First-principles data

When electrons in SiP2Se6 in R3 is calculated with HSE06+SOC, the S at carrier concentration 1e+18 cm⁻³ and T = 600 K is -417 uV/K, the S at carrier concentration 1e+19 cm⁻³ and T = 600 K is -228 uV/K, the S at carrier concentration 1e+20 cm⁻³ and T = 600 K is -99 uV/K and the S at carrier concentration 1e+21 cm⁻³ and T = 600 K is -96 uV/K.

When Mg 2p core electrons in MgP$_{4}$Si$_{2}$Zn in I$\bar{4}$, tetragonal (reference: magnesium, in space group 194) is calculated with r2SCAN, the core-electron binding energy (CEBE) measured from the VB top is 48.81 eV, the core-level shift is -0.69 eV, the initial-state shift is -1.59 eV and the screening contribution to ΔE$_{B}$ is 0.89 eV.

When Zr3PtNiMnAl3 in P-6 is calculated with PBEsol, the mean atomic volume is 16 A^3/atom.

When a lithium atom occupying a calcium lattice site in Al$_{4}$CaS$_{7}$ in Pmn2$_{1}$, orthorhombic (growth conditions giving the lowest defect formation energy) is calculated with r2SCAN with HSE06 band edges, the formation energy ΔE$_{f}$ with the Fermi level at the center of the bandgap is -0.28 eV.

In the lab, unstrained MgTe (β, wurtzite, P63mc) shows a band gap of 3.49 eV (direct). We ran HSE03 on wurtzite magnesium telluride ([1$\bar{1}$00], [11$\bar{2}$0] shear strain component = +1.8%) and found that its calculated smallest direct gap is 3.085 eV and its hole effective mass m$_{h}$* harmonically averaged over directions is 0.470 mₑ.

When Y3RhIr2In3 in P-62m is calculated with r2SCAN, the bulk modulus is 115 GPa.

When GaSiTi in Cmcm, orthorhombic (+1.6% [010] uniaxial strain) is calculated with MN15-L, the density of electronic states g(E) within roughly 0.2 eV on either side of the Fermi level is 0.472 states/eV per atom.

When positive charge carriers (holes) in C$_{10}$H$_{14}$CdN$_{4}$O$_{4}$ in P$\bar{1}$, triclinic is calculated with r2SCAN+SOC, the S at carrier concentration 1e+18 cm⁻³ and T = 600 K is 739 uV/K, the S at carrier concentration 1e+19 cm⁻³ and T = 600 K is 540 uV/K, the S at carrier concentration 1e+20 cm⁻³ and T = 600 K is 341 uV/K and the S at carrier concentration 1e+21 cm⁻³ and T = 600 K is 132 uV/K.

We ran HSE12 on the (10$\bar{1}$0) Ga$_{4}$Ge$_{2}$Sc$_{3}$ surface in P$\bar{6}$2m, hexagonal (d$_{slab}$ = 11.9 Å) (remark: doubtful: it includes the strain energy of another functional's geometry) and found that its γ$_{surf}$ is 0.9 J m-2.

When the (110) GeO$_{8}$Y$_{4}$ surface in Pnma, orthorhombic (outermost layer YO, subsurface O) is calculated with r2SCAN, the E$_{SS}$ − E$_{V}$ (filled surface states) is 0.38 eV, the lowest empty surface level below the bottom of the conduction band is 1.68 eV and the average surface stress (f$_{xx}$ + f$_{yy}$)/2 (positive in tension) is 0.0 N/m.

We ran HSE06+SOC on negative charge carriers (e⁻) in O$_{6}$Re$_{2}$Sb in C2/c, monoclinic and found that its S at carrier concentration 1e+18 cm⁻³ and T = 300 K is -4 uV/K, its S at carrier concentration 1e+19 cm⁻³ and T = 300 K is -4 uV/K, its S at carrier concentration 1e+20 cm⁻³ and T = 300 K is -4 uV/K and its S at carrier concentration 1e+21 cm⁻³ and T = 300 K is -4 uV/K.

When HfTi3O8 in P-1 is calculated with r2SCAN shifted to the HSE06 gap, the real part of the refractive index for E ∥ b at 589 nm is 2.35, the principal refractive index at 589 nm (15° from a) is 2.46 and the refractive index at 589 nm at 12° to the c axis is 2.49.

When chalcopyrite silver indium selenide is calculated with a fit to the RPA's screening (on r2SCAN's bands), the range-separation parameter of the model dielectric function is 1.17 Å⁻¹.

We ran r2SCAN on Pd$_{2}$Pt$_{6}$Rh in C2/m, monoclinic and found that its density of electronic states at ε$_{F}$ is 1.17 per eV per atom.

We ran r2SCAN+rVV10 on P6/mmm TaB2(10-11) on P63/mmc NbSe2(0001) and found that its separation work is 1.02 J m-2, its d$_{min}$ (film–substrate) is 2.21 Å and its work function difference (TaB$_{2}$ minus NbSe$_{2}$) is -1.26 eV.

When Pt3P2 in C2/c is calculated with r2SCAN, the CIELAB lightness L* is 79, the CIELAB a* is -2, the b* coordinate in CIELAB colour space is 2 and the C* is 3.

When AgHP$_{2}$S$_{6}$ in C2/c, monoclinic is calculated with r2SCAN, the mean atoms-in-molecules (AIM) charge on Ag is 0.49 e, the mean atoms-in-molecules (AIM) charge on P is 1.60 e, the mean atoms-in-molecules (AIM) charge on H is 0.25 e and the mean atoms-in-molecules (AIM) charge on S is -0.66 e.

When δ1-lithium zinc phosphate is calculated with HSE06, the calculated band gap is 6.3 eV.

When the (100) BiCa$_{8}$Li$_{2}$Na$_{2}$O$_{4}$Sb$_{3}$ surface in Pmmm, orthorhombic is calculated with r2SCAN+rVV10, the γ$_{surf}$ is 1.1 J m-2.

When Al0.875Ga0.125As0.8125Sb0.1875/GaAs on GaAs(001) is calculated with HSE06+SOC, the CBM of GaAs relative to Al$_{0.875}$Ga$_{0.125}$As$_{0.8125}$Sb$_{0.1875}$ is -0.055 eV, the VBM of Al$_{0.875}$Ga$_{0.125}$As$_{0.8125}$Sb$_{0.1875}$ relative to GaAs is -0.152 eV, the calculated energy gap of Al$_{0.875}$Ga$_{0.125}$As$_{0.8125}$Sb$_{0.1875}$ is 1.511 eV and the calculated energy gap of GaAs is 1.304 eV.

We ran G₀W₀@r2SCAN on CaPr$_{2}$Te$_{4}$ in I$\bar{4}$2d, tetragonal (remark: 4f levels left out) and found that its quasi-particle gap from single-shot GW is 2.14 eV.

When SmSF(001) grown on SnTe(111), lattice match 2 is calculated with r2SCAN+rVV10, the separation work is 0.354 J m-2, the d$_{min}$ (film–substrate) is 3.00 Å and the potential step due to the interface dipole is 0.586 eV.

When Al$_{3}$RhY$_{2}$ in P6$_{3}$/mmc, hexagonal is calculated with r2SCAN, the reflectance at 450 nm is 43 %, the reflectance at 550 nm is 55 %, the reflectance at 633 nm is 52 % and the reflectance at 650 nm is 51 %.

We ran r2SCAN+U on BFe$_{3}$O$_{6}$ in Pnma, orthorhombic and found that its net magnetization is 0.0 Bohr magnetons per atom.